Ag(BF4)F in C2/c by r2SCAN meta-GGA → heat of formation -2.3 eV/atom
Lu2WO6 in P2/c by r2SCAN meta-GGA → heat of formation -3.3 eV/atom
CsNaMgCdBi2 in Pmm2 by DFT-LDA → heat of formation -0.4 eV/atom
Bi2SO6 in C2/c by r2SCAN meta-GGA → heat of formation -1.5 eV/atom
cubic perovskite barium zirconate by HSE06 hybrid DFT → heat of formation -3.4 eV/atom [experiment: formation enthalpy -1779.5 kJ/mol, or -3.6886 eV/atom (298 K)]
NaInS2 in R-3m by r2SCAN meta-GGA → heat of formation -1.1 eV/atom
BaTiGe2O7 in C2 by r2SCAN meta-GGA → heat of formation -2.5 eV/atom
Y3MgPd2CuAl2 in Amm2 by r2SCAN meta-GGA → heat of formation -0.7 eV/atom
La7Pt5 in C2/m by r2SCAN meta-GGA → heat of formation -1.1 eV/atom
Mg3La3Au2In in P-62m by r2SCAN meta-GGA → heat of formation -0.6 eV/atom
Na2CaPuSe4 in P2/m by r²SCAN+rVV10 → heat of formation -1.7 eV/atom
La5MgZn4 in P4/mmm by r2SCAN meta-GGA → heat of formation -0.3 eV/atom
PbMg2O3 in Immm by DFT (PBEsol) → heat of formation -2.1 eV/atom
CuGa in C2/m by r2SCAN meta-GGA → heat of formation -0.1 eV/atom
Sn3S3Se2Te in Cm, sheet, 1 layer by r²SCAN+D3(BJ) → heat of formation -0.4 eV/atom
Sr2LiCuP2 in Pmm2 by r2SCAN meta-GGA → heat of formation -1.0 eV/atom